Calculated properties

Crystal & Symmetry & Case & Functional & Remark & Zero-phonon line for hole capture in charge state -2 [eV] & Lattice reorganization energy λ (h⁺ capture, initial q = -2) [eV] & PL peak position for radiative hole capture by the -2 charge state [eV] \\
\hline
sodium magnesium nickel hydride (Na$_2$Mg$_2$NiH$_6$) & #62 & Mg vacancy defect & r²SCAN with HSE06 band edges & further charges may be stable & 1.37 & 0.44 & 0.93 \\